According to r²SCAN, Ca2AgAl3 (P63/mmc) has an interband ε_2 at 0.5 eV of 80, an interband ε_2 at 0.75 eV of 63, an interband ε_2 at 1 eV of 51, an interband ε_2 at 1.25 eV of 36, an interband ε_2 at 1.5 eV of 23 and an interband ε_2 at 2 eV of 17.

At the GGA-PBEsol level, indium(II) selenide (Pm-3m) (with the lattice vectors of InTe) shows a near-Fermi-level density of states (DOS, window half-width ≈ 0.2 eV) of 0.643 states/eV per atom and a mean Fermi velocity ⟨v_F⟩ of 5.732 10⁵ m/s.

According to r²SCAN shifted to the HSE06 gap, YMg2Ti3S8 (R-3m) has a RI (long-wavelength limit) of 2.68, an optical permittivity ε_opt of 7.17, a zero-frequency electronic birefringence Δn(0) of 0.380, an optical anisotropy Δn (589 nm) of 0.660, a direct-transition absorption onset at α = 1 × 10⁴ cm⁻¹ of 1.90 eV and a calculated offset of the absorption onset above the band gap of 0.25 eV.

According to GGA-PBEsol, ScZrS (P4/nmm) has a V/N of 19.6 Å³ per atom.

According to r²SCAN, perovskite calcium metastannate has a 44 component of the elastic stiffness tensor in Voigt notation of 80.7 GPa, a 55 component of the elastic stiffness tensor in Voigt notation of 90.8 GPa and a 66 component of the elastic stiffness tensor in Voigt notation of 99.4 GPa.

According to r²SCAN, a (110) slab of CaPtSi (P2_13) has an electron work function of 2.92 eV.

According to HSE, Ru4CoAu4 (I4/mmm) (-3.6% biaxial strain parallel to (100), zero out-of-plane strain) has a calculated bandgap of 0.00 eV.

At the r²SCAN level, Mo5Ge3 (I4/mcm) shows a Mo root mean square displacement (1D RMSD) at 0 K of 0.034 Å and a Ge root mean square displacement (1D RMSD) at 0 K of 0.037 Å.

According to r²SCAN with HSE06 band edges, V_Mg in Ba4MgSi2N6 (Fddd) has a ZPL energy for electron capture by the -1 charge state of 1.36 eV, a relaxation energy for electron capture in charge state -1 of 0.36 eV, a mean phonon energy ħω for electron capture at q = -1 of 57 meV, a lower bound on the Huang–Rhys factor S for electron capture in charge state -1 of 6.3, a classical activation energy for non-radiative electron capture by a centre of charge -1 of 0.69 eV and a PL peak position for radiative electron capture by the -1 charge state of 1.00 eV.

According to r²SCAN, La6Ag5Sb (Immm) has a zz component of the Sb electric-field-gradient tensor in its principal axis system of -1.85 ×10²¹ V/m², a (V_xx − V_yy)/V_zz at the Sb site of 0.11, an abs(C_Q) for Sb of 24.4 MHz and a highest NQR transition frequency for Sb of 7.29 MHz.

According to HSE, V3Ga2 (P4/mbm) has a calculated bandgap of 0.00 eV.

According to r²SCAN, CrFe4Co (P4/mmm) has an interband ε_2 at 3 eV of 25 and an interband ε_2 at 5 eV of 5.7.